Computed values

Within PBEsol, Ti₆AlGa₂N₃ [C2/m, No. 12] is found to have a cell volume V (24 atoms) of 306.8 Å³ and a volume per atom of 12.78 Å³.

Within r2SCAN+rVV10, BaAuSn [P6₃/mmc, No. 194] is found to have a cell volume V of 189.6 Å³ and a number of atoms in the cell of 6.